Calculated properties

Within DFT (LDA), Cu3 Ta2 (space group P4/nmm, #129) is found to have a reflectivity R(λ = 589 nm) of 52.78 %, a refractive index at 589 nm of 2.225, an extinction coefficient at 589 nm of 2.906, a refractive index at 193 nm of 1.339 and an extinction coefficient at 193 nm of 2.212.

Within r2SCAN with HSE06 band edges, a Ta-on-Mg antisite (Ta_Mg) in corundum-type Mg4Ta2O9 (Wyckoff 4d, x = 1/3, y = 2/3, z = 0.31, chemical potentials most favourable to this defect) is found to have a formation energy (charge -3, Fermi level at VBM) of 19.36 eV.

a BaO (100) (Fm-3m)/CsBr (100) (Pm-3m) junction was studied in r2SCAN+rVV10, where its work of separation W_sep equals 0.170 J/m², its shortest interatomic distance across the interface equals 3.64 angstrom and its potential step due to the interface dipole equals 0.341 eV.

Within r2SCAN+rVV10, ordered MoSe1.5S0.5 (space group P-6m2, #187) (remark: without LO-TO splitting) is found to have a top zone-centre optical mode of 455 1/cm.

chalcopyrite copper gallium disulfide (space group I-42d, #122) was studied in optB86b-vdW, where its theoretical E_g (direct) equals 0.74 eV. Experimentally, it has a band gap of 2.43 eV (chalcopyrite, 300 K).

Cu4 La1 Pd1 (space group F-43m, #216) was studied in DFT (r2SCAN), where its interband part of Im ε(ω) at a photon energy of 3 eV equals 12 and its interband part of Im ε(ω) at a photon energy of 5 eV equals 9.7.

Within r2SCAN+D3(BJ), C7H10O5 (space group P21) (at 1.5 GPa) (remark: without LO-TO splitting) is found to have a top zone-centre optical mode of 3295 1/cm.

Within DFT (r2SCAN), Ir7 Rh2 Y3 (space group R-3m, #166) is found to have an EFG asymmetry parameter η at the Rh site of 0.00.